DFT results

MoCuZn$_{2}$ [No. 123]; DFT (LDA); volume of the unit cell (Z = 1) 51.34 Å³